Computed values

| crystal | symmetry | case | theory | remark | result |
|---|---|---|---|---|---|
| intermetallic ScNiPtIn | F-43m, #216 | - | r²SCAN | - | absolute value of the spin moment μS at the Ni site (SOC included) 0.29 Bohr magnetons |
| AgSnSeF | P4/nmm | - | r²SCAN shifted to the HSE06 gap | - | theoretical absorption threshold measured from the band-gap energy 0.35 eV; photon energy at which the direct absorption coefficient reaches 10 μm⁻¹ 2.06 eV; α_dir(589 nm) 17 per μm; photovoltaic efficiency limit of a 0.5 μm film from direct optical transitions 18.0 % |
| C6H16O14 | P-1, #2 | at 8 GPa | DSH | - | theoretical E_gap 9.5 eV |
| Ba2CdH6 | I4/mmm | In substituting for Cd, 1 in 5 | v2-sregTM | - | theoretical largest spacing between adjacent energy levels near the Fermi level 1.447 eV; theoretical energy of the lowest unoccupied state relative to the highest occupied state 0.000 eV |
| intermetallic Ca4MgGa3 | P4/mmm, #123 | - | HSE | - | density of states N(E) averaged over approximately EF ± 0.4 eV 0.375 states/eV per atom |
| intermetallic Ac2TlIn | Fm-3m, #225 | - | r²SCAN | - | Ac 6d electron count per atom (filled states) 2.1; occupied Ac 6d band center relative to the Fermi level -2.07 eV; Ac 5f electron count per atom (filled states) 0.3; occupied Ac 5f band center relative to the Fermi level -2.13 eV; Tl 6s electron count per atom (filled states) 1.3; occupied Tl 6s band center relative to the Fermi level -6.71 eV |
| Y7Al24VO48 | P1 | - | r²SCAN | - | formation enthalpy -3.4 eV/atom |
| intermetallic Mg5Ir | C2/m, #12 | - | r²SCAN | metallic, and in good metals electrons carry most of the heat | Pugh's ductility index (B/G) 1.53; vl 4.63 km/s; speed of sound (transverse waves) 2.74 km/s; Debye sound velocity vD 3.03 km/s; Debye characteristic temperature 336 K; minimum lattice thermal conductivity κ_min 0.78 W/(m K) |
| SrCaCuGe3 | Fmmm | - | r²SCAN | - | G 45.6 GPa; tensile modulus 109 GPa; Poisson ratio 0.20; calculated density 4.99 g/cm3; bulk modulus under hydrostatic loading 58.3 GPa; Ranganathan–Ostoja-Starzewski anisotropy index 0.58 |
| Sc4PS4 | I4/m, #87 | (110) slab, 5.8 Å film | GGA-PBEsol | - | density of states N(E) averaged over approximately EF ± 0.2 eV 0.585 states/eV per atom |
| C12H8F3N3O | P-1, #2 | - | HSE | - | theoretical minimum direct band gap 3.74 eV; theoretical fundamental gap including spin–orbit effects 3.71 eV |
| HfZrGe2O8 | Cmmm | - | GGA-PBEsol | without LO-TO splitting | highest optical phonon frequency at Γ 787 cm-1 |